Computed values

Within DFT (r2SCAN), Sc7BiP5 [Cmcm] is found to have a (ρλ)_max (worst transport axis) of 130 ×10⁻¹⁶ Ω m². Within DFT (r2SCAN), VPt4 [I4/m] is found to have a (ρλ)_max (worst transport axis) of 12.1 ×10⁻¹⁶ Ω m². Zr3Ti13 [Amm2] was studied in DFT (r2SCAN), where its (ρλ)_max (worst transport axis) equals 17.4 ×10⁻¹⁶ Ω m². Within DFT (r2SCAN), La2Al3Ge [Pmm2] is found to have a (ρλ)_max (worst transport axis) of 32.5 ×10⁻¹⁶ Ω m². HfTiCo2Ir2Zn2 [P-4m2] was studied in DFT (r2SCAN), where its (ρλ)_max (worst transport axis) equals 43.0 ×10⁻¹⁶ Ω m². Within DFT (r2SCAN), Sr6Au2N [P21/c] is found to have a (ρλ)_max (worst transport axis) of 44.9 ×10⁻¹⁶ Ω m². Within DFT (r2SCAN), Zr4CuC2N [R-3m] is found to have a (ρλ)_max (worst transport axis) of 19.0 ×10⁻¹⁶ Ω m². Sc3Rh2Al [P4/mmm] was studied in DFT (r2SCAN), where its (ρλ)_max (worst transport axis) equals 24.5 ×10⁻¹⁶ Ω m². TaV4Ga3 [Immm] was studied in DFT (r2SCAN), where its (ρλ)_max (worst transport axis) equals 23.9 ×10⁻¹⁶ Ω m². Ni6CuGa5 [Cmmm] was studied in DFT (r2SCAN), where its (ρλ)_max (worst transport axis) equals 8.49 ×10⁻¹⁶ Ω m². MgPd4Zn2Ge [P4/mmm] was studied in DFT (r2SCAN), where its (ρλ)_max (worst transport axis) equals 10.6 ×10⁻¹⁶ Ω m². La2Au4SnGe3 [P-4m2] was studied in DFT (r2SCAN), where its (ρλ)_max (worst transport axis) equals 30.1 ×10⁻¹⁶ Ω m². Within DFT (r2SCAN), Mg3Cu4Al2 [C2/m] is found to have a (ρλ)_max (worst transport axis) of 17.8 ×10⁻¹⁶ Ω m². ScRuRhSi2 [I-4m2] was studied in DFT (r2SCAN), where its (ρλ)_max (worst transport axis) equals 16.8 ×10⁻¹⁶ Ω m². Within DFT (r2SCAN), Ce3ON2 [Immm] is found to have a (ρλ)_max (worst transport axis) of 25.7 ×10⁻¹⁶ Ω m². SrLaPt2 [P2_1/m] was studied in DFT (r2SCAN), where its (ρλ)_max (worst transport axis) equals 24.1 ×10⁻¹⁶ Ω m². Ti2Pd2GaAl [P-6m2] was studied in DFT (r2SCAN), where its (ρλ)_max (worst transport axis) equals 24.2 ×10⁻¹⁶ Ω m². LaSc2Ge4 [Immm] was studied in DFT (r2SCAN), where its (ρλ)_max (worst transport axis) equals 52.0 ×10⁻¹⁶ Ω m². SrYRh2 [P4/mmm] was studied in DFT (r2SCAN), where its (ρλ)_max (worst transport axis) equals 14.1 ×10⁻¹⁶ Ω m². Pd5SbSe2 [I4/mmm] was studied in r²SCAN+rVV10, where its (ρλ)_max (worst transport axis) equals 37.9 ×10⁻¹⁶ Ω m². Ca6RhPt [Amm2] was studied in r²SCAN+rVV10, where its (ρλ)_max (worst transport axis) equals 33.7 ×10⁻¹⁶ Ω m². Within DFT (r2SCAN), Ca4Ir3 [C2/c] is found to have a (ρλ)_max (worst transport axis) of 48.0 ×10⁻¹⁶ Ω m². Within r²SCAN+rVV10, GeIrSe4 [C2/m] is found to have a (ρλ)_max (worst transport axis) of 44.1 ×10⁻¹⁶ Ω m². La3Si4 [Immm] was studied in DFT (r2SCAN), where its (ρλ)_max (worst transport axis) equals 38.1 ×10⁻¹⁶ Ω m² and its transport spin polarization Pt equals 4 %. Within DFT (r2SCAN), NiIrPt [P4/nmm] is found to have a (ρλ)_max (worst transport axis) of 9.16 ×10⁻¹⁶ Ω m². Within DFT (r2SCAN), Y3Ni2Ga4 [C2/m] is found to have a (ρλ)_max (worst transport axis) of 32.8 ×10⁻¹⁶ Ω m². Ti5Au [Cmmm] was studied in DFT (r2SCAN), where its (ρλ)_max (worst transport axis) equals 33.0 ×10⁻¹⁶ Ω m². Within r²SCAN+rVV10, Ba3Au4As4 [C2/m] is found to have a (ρλ)_max (worst transport axis) of 97.8 ×10⁻¹⁶ Ω m². Within DFT (r2SCAN), Hf4NbIr3 [I4/mmm] is found to have a (ρλ)_max (worst transport axis) of 39.1 ×10⁻¹⁶ Ω m². HfCo6Al5 [Cmmm] was studied in DFT (r2SCAN), where its (ρλ)_max (worst transport axis) equals 47.7 ×10⁻¹⁶ Ω m². Within DFT (r2SCAN), NiPt3B2 [C2/m] is found to have a (ρλ)_max (worst transport axis) of 12.7 ×10⁻¹⁶ Ω m². Ba3AgGa4 [Pmmn] was studied in DFT (r2SCAN), where its (ρλ)_max (worst transport axis) equals 249 ×10⁻¹⁶ Ω m².